First-principles data

ZnIrSbO<sub>6</sub> in P4<sub>2</sub>nm by r2SCAN meta-GGA -> stiffness coefficient c<sub>11</sub> 259 GPa, stiffness coefficient c<sub>12</sub> 182 GPa, stiffness coefficient c<sub>13</sub> 155 GPa, stiffness coefficient c<sub>33</sub> 427 GPa, stiffness coefficient c<sub>44</sub> 103 GPa, stiffness coefficient c<sub>66</sub> 179 GPa
PbTe<sub>1−x</sub>S<sub>x</sub> (x = 0.514) in Fm-3m, substitutionally disordered alloy by HSE06 hybrid DFT -> calculated energy gap 1.01 eV
ordered Mg<sub>0.5</sub>Zn<sub>0.5</sub>O in Cmmm, at p = 1.5 GPa by r2SCAN meta-GGA -> average volume per atom 12.2 Å³ per atom
Y<sub>5</sub>RhIn<sub>4</sub> in P4/mmm by r2SCAN meta-GGA -> partial DOS of Y 4d states at E<sub>F</sub> per eV and Y atom 0.50, partial DOS of Rh 4d states at E<sub>F</sub> per eV and Rh atom 0.60, partial DOS of In 5s states at E<sub>F</sub> per eV and In atom 0.037, partial DOS of In 5p states at E<sub>F</sub> per eV and In atom 0.23
ZnInAsS in R3m by HSE06 hybrid DFT -> calculated energy gap 0.92 eV
cadmium(II) selenide (CdSe) in P6<sub>3</sub>mc by GW (G₀W₀@r2SCAN) -> calculated energy gap 1.76 eV [observed: CdSe (phase not stated): band gap = 1.74 eV (bulk, direct)]
HgCdO2 in C2/m, electrons by HSE06 with spin–orbit coupling -> largest ratio of power factor to scattering time at 300 K 2.8 ×10¹⁰ W/(m K² s), largest ratio of power factor to scattering time at 600 K 7.7 ×10¹⁰ W/(m K² s), largest ratio of power factor to scattering time at 900 K 14 ×10¹⁰ W/(m K² s)
Ba<sub>2</sub>SeH<sub>2</sub> in P-3m1, (10-11) facet, 13.9 Å thick film by HISS -> surface ionization potential 3.63 eV
Li<sub>2</sub>NiSi<sub>3</sub> in P6<sub>3</sub>/mmc by r2SCAN meta-GGA -> imaginary dielectric function ε<sub>2</sub> (interband only) at 3 eV 18, imaginary dielectric function ε<sub>2</sub> (interband only) at 5 eV 9.6
LiAu2Br5 in P1 by HSE06 hybrid DFT -> calculated E<sub>g</sub> (1L) 2.06 eV
Mg14NiCrO16 in P4/mmm by r2SCAN+U -> Mg–O nearest-neighbor distance 2.05 Å, Cr–O nearest-neighbor distance 2.08 Å, Ni–O nearest-neighbor distance 2.13 Å
cesium tetrathiotungstate (Cs<sub>2</sub>WS<sub>4</sub>) in Pnma, (101) facet, terminated by 2 S over Cs by r2SCAN+rVV10 -> surface formation energy 0.27 J/m^2
TiTa<sub>3</sub>C<sub>4</sub> in Pm-3m by r2SCAN meta-GGA -> bulk modulus B<sub>0</sub> 323 GPa
Tl<sub>2</sub>PbGeCl<sub>6</sub> in C2/m by r2SCAN+rVV10 -> Ge–Cl nearest-neighbor distance 2.63 Å, Pb–Cl nearest-neighbor distance 2.84 Å, Tl–Cl nearest-neighbor distance 3.20 Å
Al<sub>3</sub>BP<sub>3</sub>Sb in P3m1 by PET-OMAD-S (machine-learned potential) -> lowest optical phonon frequency at Γ (imaginary shown as negative) 24.92 cm-1
junction between Si<sub>1−x</sub>Ge<sub>x</sub> (x = 0.96875) and In<sub>0.3125</sub>Al<sub>0.1875</sub>Ga<sub>0.5</sub>P grown on Ge(110) by HSE06 with spin–orbit coupling (remark: this method failed a lab check: barrier for electrons) -> barrier height for electrons going from Si<sub>0.03125</sub>Ge<sub>0.96875</sub> to In<sub>0.3125</sub>Al<sub>0.1875</sub>Ga<sub>0.5</sub>P 0.370 eV
Ca<sub>3</sub>Ir(CN)<sub>3</sub> in P6<sub>3</sub>/m by HSE06 with spin–orbit coupling -> ratio of electrical conductivity to relaxation time at 900 K without doping 0.0022 ×10¹⁸ per Ω m s
L21 MnCu<sub>2</sub>Al by DFT (PBEsol) -> density of states N(E) averaged over approximately E<sub>F</sub> ± 0.4 eV 0.383 states/eV per atom, spin polarisation in the vicinity of the Fermi level -11.23 %, largest on-site spin moment 3.321 Bohr magnetons [observed: ordered moment = 4 μB (Heusler, for Mn)]
LN-type zinc tin trioxide, tin 3d5/2 core state by HSE06 hybrid DFT -> BE relative to the VBM 480.97 eV
CoRh3As4 in Pm by r2SCAN meta-GGA (remark: metallic, and in good metals electrons carry most of the heat) -> Pugh's ductility index (B/G) 2.27, longitudinal sound velocity v<sub>L</sub> 5.27 km/s, shear-wave speed c<sub>s</sub> 2.78 km/s, mean sound speed 3.11 km/s, characteristic Debye temperature Θ 374 K, minimum lattice thermal conductivity 0.98 W/m-K
La<sub>2</sub>Au<sub>4</sub>SnSb in P-3m1 by r2SCAN meta-GGA -> CIE L* 76, a* value 7, colour coordinate b* 3, colour coordinate C* (CIELAB) 7
Y<sub>6</sub>CrO<sub>12</sub> in R-3 by r2SCAN meta-GGA -> mean net atomic charge of Y from Bader analysis 2.23 e, mean net atomic charge of Cr from Bader analysis 2.32 e, mean net atomic charge of O from Bader analysis -1.31 e
LiBi2IrO6 in P21/c by r2SCAN meta-GGA -> magnitude of the Bi quadrupole coupling constant 280 MHz, highest nuclear quadrupole resonance frequency of bismuth 46.7 MHz
Ag<sub>2</sub>MnP<sub>2</sub>S<sub>6</sub> in C2/c by r2SCAN+rVV10 -> P–S nearest-neighbor distance 2.03 Å, Ag–S nearest-neighbor distance 2.47 Å, Mn–S nearest-neighbor distance 2.56 Å
Co<sub>2</sub>HfGe in Fm-3m by r2SCAN meta-GGA -> saturation magnetic polarisation J<sub>s</sub> 0.43 T, spin polarization P at the Fermi energy 100 %
Y2Pd5Zn2In in P4/mbm by r2SCAN meta-GGA -> spectral extent of optical hyperbolicity 0.00 eV, ⟨ε<sub>2</sub>^inter⟩ (800–2500 nm) 37
Y5Al2Ge in I4/mcm by r2SCAN meta-GGA -> E<sub>f</sub> -0.51 eV atom⁻¹
M'-yttrium orthotantalate, Cl replacing O (Cl<sub>O</sub>), at (x, y, z) = (0.25, 0.08, 0.6), Wyckoff 4g by r2SCAN with HSE06 band edges -> (+/0) defect level above the top of the valence band 4.77 eV, (+/0) defect level below the bottom of the conduction band 0.90 eV, (0/-) defect level above the top of the valence band 4.92 eV, (0/-) defect level below the bottom of the conduction band 0.76 eV
trilithium niobate (Li<sub>3</sub>NbO<sub>4</sub>) in I4/mmm, ε<sub>biax</sub> = -0.75% in the (110) plane by vdW-DF2 -> total energy per atom referenced to zero strain 0.734 meV per atom, avg. in-plane stress (+ = tension) -1.554 GPa
CoNi<sub>5</sub>Ga<sub>2</sub> in Pbam by r2SCAN meta-GGA -> Co–Ni nearest-neighbor distance 2.47 Å, Ni–Ga nearest-neighbor distance 2.48 Å
Lu<sub>6</sub>CoRhNi<sub>4</sub> in I4/mmm by HSE06 hybrid DFT -> net magnetic moment μ 0.26 μ_B/atom
ScHfRuGa in P4mm by r2SCAN meta-GGA -> average QTAIM atomic volume of Sc 10.9 Å^3, average QTAIM atomic volume of Hf 14.3 Å^3, average QTAIM atomic volume of Ru 23.2 Å^3, average QTAIM atomic volume of Ga 21.9 Å^3